DFT results

| compound | space group | functional | La 5d PDOS per atom integrated over occupied states | La 4f PDOS per atom integrated over occupied states | centre of gravity of the occupied La 4f states with respect to the top of the valence band [eV] | Sc 3d PDOS per atom integrated over occupied states | S 3p PDOS per atom integrated over occupied states | centre of gravity of the occupied S 3p states with respect to the top of the valence band [eV] |
|---|---|---|---|---|---|---|---|---|
| LaScS$_{3}$ | Pnma | DFT-r2SCAN | 1.7 | 0.2 | -1.52 | 1.6 | 4.8 | -2.04 |